First-principles data

band alignment (HSE06, as a correction to r2SCAN+rVV10) predicts that PrMnO4(110) [P2_1/c, No. 14] (against: Si) (remark: about 0.4 eV more on a face of like energy; 4f levels left out) has a HSE06 valence band offset E_v(Si) − E_v(material) for the most stable surface of 1.87 eV.